First-principles data

| Compound | Space group | System | Method | Remark | Result |
|---|---|---|---|---|---|
| Ca1 Ge2 Pd2 | I4/mmm, no. 139 | - | LDA | - | average volume per atom 18 Å³/atom |
| CaC6 | R-3m | holes | HSE06 + SOC | - | Seebeck coefficient S at T = 600 K and doping concentration 1e+18 cm⁻³ -3 μV K⁻¹; Seebeck coefficient S at T = 600 K and doping concentration 1e+19 cm⁻³ -3 μV K⁻¹; Seebeck coefficient S at T = 600 K and doping concentration 1e+20 cm⁻³ -3 μV K⁻¹; Seebeck coefficient S at T = 600 K and doping concentration 1e+21 cm⁻³ -3 μV K⁻¹ |
| YSc2Rh | Immm | - | r²SCAN | - | width of the photon-energy range with hyperbolic dispersion 0.00 eV; mean ε2 over 800–2500 nm (interband only, no Drude term) 29 |
| Cr1 Mg1 Mn3 O8 | C2/m, no. 12 | - | r²SCAN | - | average spin moment ms per Cr site including the moments it induces 2.87 μB |
| S2 Se2 Sn1 Ta1 | P3̄m1, no. 164 | neutral Ta vacancy (VTa), cell size N_atoms = 24 | r2SCAN+D3(BJ) | - | density of states N(E) averaged over approximately EF ± 0.4 eV 0.256 states/eV per atom |
| Ba₂BiSbO₆(0001) [R3̄]/Cu₂CdGeS₄(110) [Pmn2₁] junction | - | - | r2SCAN+rVV10 | - | ideal work of separation (W_sep) 0.83 J/m2; d_min (film–substrate) 2.25 angstrom; interface dipole -2.07 eV |
| Ta3NbW2Ru2 | Pmm2 | neutral Ru vacancy, 32-atom cell | GGA-PBEsol | - | density of states N(E) averaged over approximately EF ± 0.4 eV 0.548 states/eV per atom |
| As1 H1 S2 | Pna2₁, no. 33 | - | GGA-PBEsol | - | density ρ 3.17 g/cm³; signed distance to the hull of all other phases (positive above) -12 meV/atom |
| La2ZnO4 | C2/m | (111) surface, ending in Zn over O, from the bulk band edges | HSE06 | - | VBM depth below vacuum 5.9 eV |
| Au2 Si1 Te4 Zn1 | I4̄2m, no. 121 | - | r2SCAN+rVV10 | - | zinc electric field gradient (Vzz) 2.63 ×10²¹ V/m²; quadrupole asymmetry parameter for zinc 0.00; Zn NQCC (absolute value) 7.75 MHz; highest pure quadrupole resonance frequency of zinc 2.32 MHz; quadrupole asymmetry parameter for silicon 0.00 |
| Hf3 In1 Zr2 | Cmmm, no. 65 | - | r²SCAN | - | ε″ (interband, 3 eV) 15; ε″ (interband, 5 eV) 7.6 |
| Ag1 Cu3 Sc2 | P4mm, no. 99 | - | r²SCAN | - | ε″ (interband, 3 eV) 9.9; ε″ (interband, 5 eV) 9.0 |
| HfO₂(010) [Pbca] contacted by HfMo₂(110) [Fd3̄m] | - | - | r2SCAN+rVV10 with HSE06 band edges | this method failed a lab check: a barrier's change between two metals on one substrate | Schottky barrier Φn 1.20 eV; Schottky barrier Φp 4.81 eV |
| Ca2 H6 Li1 Mn1 | Fm3̄m, no. 225 | - | r²SCAN | - | energy separation ΔE to the next valence band 0.00 eV |
| Al6 Sr1 Zn2 | P4/mmm, no. 123 | Ba-on-Sr substitution (BaSr), site fraction 1/4 | HSE06 | doubtful | density of states N(E) averaged over approximately EF ± 0.4 eV 0.357 states/eV per atom |
| Mo₃Si/Si(111), with In segregation | - | - | r²SCAN | - | γ_int 1.40 J/m2 |